Calculated properties

W2TaVC4 (R-3m); PBEsol; K0: 359 GPa